Calculated properties

When a sheet of HfSnS2Se2 (space group Cm) (2 layers) is calculated with DFT (PBEsol) (remark: doubtful), the work function is 6.06 eV.
When the (101) facet of LaAuSb2 (space group P4/nmm, #129) is calculated with r2SCAN+rVV10, the work function is 4.30 eV.
We ran vdW-DF-cx on the (0001) surface of Mn3Ir (space group P63/mmc) (4.0 Å film) (remark: doubtful) and found that its work function is 5.22 eV.
When the (0001) surface of hcp Ag (space group P63/mmc) (14.5 Å film) is calculated with PBE+SOC, the work function is 4.35 eV. As measured, Ag (phase not stated) has a work function of 4.3 eV (vacuum work function).
When the (100) facet of BaLuPt2 (space group P2_1/m, #11) is calculated with DFT (r2SCAN), the work function is 1.68 eV.
We ran DFT (PBEsol) on the (010) facet of WRuO4 (space group Cmmm, #65) (film thickness 13.7 Å) and found that its work function is 5.35 eV.
When a sheet of IrO2 (biaxially strained in plane by +1%) is calculated with DFT (PBEsol), the work function is 6.29 eV.
We ran r2SCAN+rVV10 on the (110) facet of LaPt4In (space group F-43m, #216) and found that its work function is 4.07 eV.
We ran DFT (r2SCAN) on the (0001) facet of Ba2Sc4Cu11 (space group P-3m1, #164) and found that its work function is 2.22 eV.
When the (100) facet of Fe3Co (space group Pmma, #51) (film thickness 7.9 Å) is calculated with DFT (LDA), the work function is 4.85 eV.
When the (110) facet of NiPdIn2 (space group Fm-3m, #225) (spin-unpolarized) is calculated with r2SCAN+rVV10, the work function is 4.64 eV.
When the (110) facet of zinc-blende TiC (space group F-43m, #216) (film thickness 5.0 Å) is calculated with DFT (PBE), the work function is 3.48 eV. As measured, TiC (Fm-3m) has a work function of 3.7 eV ((110) face).
We ran DFT (LDA) on the (10-10) facet of RbC8 (space group P6/mmm, #191) (film thickness 12.9 Å) and found that its work function is 2.64 eV.
We ran DFT (r2SCAN) on the (10-11) facet of K2Pd3Ge (space group R-3m, #166) and found that its work function is 1.99 eV.
We ran DFT (PBE) on the (0001) facet of O3-NaTiO2 (space group R-3m, #166) and found that its work function is 3.01 eV.
We ran DFT (r2SCAN) on the (211) facet of YPt (space group Pm-3m, #221) and found that its work function is 3.08 eV.
When a sheet of HfSTe is calculated with rSCAN, the work function is 4.75 eV.
When the (0001) surface of Fe2PtNi9 (space group P-3m1) (18.6 Å film) is calculated with DFT (PBE), the work function is 5.06 eV.
When the (11-20) facet of HfNbC2 (space group R-3m, #166) (film thickness 9.7 Å) is calculated with DFT (PBE), the work function is 3.61 eV.
When the (001) surface of W3Ge2Si4 (space group C2/m) (18.0 Å film) is calculated with DFT (PBE), the work function is 4.12 eV.
When the (001) surface of B11 TiAu (space group P4/nmm) is calculated with DFT (r2SCAN), the work function is 4.80 eV.
When the (001) facet of CaHf4Pd3 (space group P4/mmm, #123) is calculated with DFT (r2SCAN), the work function is 1.98 eV.
We ran DFT (PBE) on the (001) facet of B27 TiSi (film thickness 12.5 Å) and found that its work function is 4.06 eV.
We ran DFT (r2SCAN) on the (11-20) facet of Zr3Tc2Ga3B (space group P6_3/mcm, #193) and found that its work function is 3.98 eV.
When the (0001) surface of SrCuSi (space group P63/mmc) is calculated with r2SCAN+rVV10, the work function is 1.88 eV.
We ran DFT (r2SCAN) on the (010) facet of Ba2CuNiN2 (space group Pmmm, #47) (spin-unpolarized) and found that its work function is 2.02 eV.
We ran DFT (PBE) on the (100) facet of ε-Ti2N (space group P4_2/mnm, #136) (film thickness 5.0 Å) and found that its work function is 3.34 eV.
We ran DFT (PBE) on the (110) facet of Ru2VSi (space group Fm-3m, #225) and found that its work function is 4.60 eV.
When the (11-20) facet of B2AsSb (space group R3m, #160) (film thickness 5.3 Å) is calculated with hybrid DFT (HSE06), the work function is 5.55 eV.